First-principles data

Within r²SCAN+rVV10, Hg₄TeSeS₂ [I4̄2m] is found to have a Fermi-level DOS projected onto Hg 5d orbitals (per eV per Hg atom) of 0.001, a Fermi-level DOS projected onto Te 5s orbitals (per eV per Te atom) of 0.00, a Fermi-level DOS projected onto Te 5p orbitals (per eV per Te atom) of 0.014, a Fermi-level DOS projected onto Se 4p orbitals (per eV per Se atom) of 0.013 and a Fermi-level DOS projected onto S 3p orbitals (per eV per S atom) of 0.008.
Within DFT-r2SCAN, MgAgIn₁₄ intermetallic [P4/mmm] is found to have a Fermi-level DOS projected onto Ag 4d orbitals (per eV per Ag atom) of 0.043, a Fermi-level DOS projected onto In 5s orbitals (per eV per In atom) of 0.12 and a Fermi-level DOS projected onto In 5p orbitals (per eV per In atom) of 0.25.
Within r²SCAN+rVV10, the niobium molybdenum selenide NbMoSe₅ [P2₁/m] is found to have a Fermi-level DOS projected onto Nb 4d orbitals (per eV per Nb atom) of 0.43, a Fermi-level DOS projected onto Mo 4d orbitals (per eV per Mo atom) of 0.33 and a Fermi-level DOS projected onto Se 4p orbitals (per eV per Se atom) of 0.10.
Within DFT-r2SCAN, TaMnNi2 [P4/mmm] is found to have a Fermi-level DOS projected onto Ta 5d orbitals (per eV per Ta atom) of 0.36, a Fermi-level DOS projected onto Mn 3d orbitals (per eV per Mn atom) of 0.44 and a Fermi-level DOS projected onto Ni 3d orbitals (per eV per Ni atom) of 0.33.
Within DFT-r2SCAN, HfNi4P2 [P42/mnm] is found to have a Fermi-level DOS projected onto Hf 5d orbitals (per eV per Hf atom) of 0.93, a Fermi-level DOS projected onto Ni 3d orbitals (per eV per Ni atom) of 0.89 and a Fermi-level DOS projected onto P 3p orbitals (per eV per P atom) of 0.32.
Within DFT-r2SCAN, the magnesium indium antimonide Mg₆In₅Sb [P2/m] is found to have a Fermi-level DOS projected onto In 5s orbitals (per eV per In atom) of 0.11, a Fermi-level DOS projected onto In 5p orbitals (per eV per In atom) of 0.44, a Fermi-level DOS projected onto Sb 5s orbitals (per eV per Sb atom) of 0.059 and a Fermi-level DOS projected onto Sb 5p orbitals (per eV per Sb atom) of 0.32.
Within DFT-r2SCAN, Ta2Ru3 [I4/mmm] is found to have a Fermi-level DOS projected onto Ta 5d orbitals (per eV per Ta atom) of 0.28 and a Fermi-level DOS projected onto Ru 4d orbitals (per eV per Ru atom) of 0.58.
ScIrIn intermetallic [P6̄2m] was studied in DFT-r2SCAN, where its Fermi-level DOS projected onto Sc 3d orbitals (per eV per Sc atom) equals 0.70, its Fermi-level DOS projected onto Ir 5d orbitals (per eV per Ir atom) equals 0.38, its Fermi-level DOS projected onto In 5s orbitals (per eV per In atom) equals 0.030 and its Fermi-level DOS projected onto In 5p orbitals (per eV per In atom) equals 0.52.
Within DFT-r2SCAN, Y₆Ir₅Ag intermetallic [Immm] is found to have a Fermi-level DOS projected onto Y 4d orbitals (per eV per Y atom) of 0.32, a Fermi-level DOS projected onto Ir 5d orbitals (per eV per Ir atom) of 0.36 and a Fermi-level DOS projected onto Ag 4d orbitals (per eV per Ag atom) of 0.064.
La₅Pd₅Au₂ intermetallic [C2/m] was studied in DFT-r2SCAN, where its Fermi-level DOS projected onto La 5d orbitals (per eV per La atom) equals 0.93, its Fermi-level DOS projected onto La 4f orbitals (per eV per La atom) equals 0.092, its Fermi-level DOS projected onto Pd 4d orbitals (per eV per Pd atom) equals 0.12 and its Fermi-level DOS projected onto Au 5d orbitals (per eV per Au atom) equals 0.057.
Within DFT-r2SCAN, Pr₇Co₆Al₇ intermetallic [P4/mbm] is found to have a Fermi-level DOS projected onto Pr 5d orbitals (per eV per Pr atom) of 0.46, a Fermi-level DOS projected onto Co 3d orbitals (per eV per Co atom) of 0.51 and a Fermi-level DOS projected onto Al 3p orbitals (per eV per Al atom) of 0.23.
Within DFT-r2SCAN, the strontium iridium oxide Sr₅Ir₃O₁₂ [P6̄2m] is found to have a Fermi-level DOS projected onto Sr 4d orbitals (per eV per Sr atom) of 0.025, a Fermi-level DOS projected onto Ir 5d orbitals (per eV per Ir atom) of 0.72 and a Fermi-level DOS projected onto O 2p orbitals (per eV per O atom) of 0.12.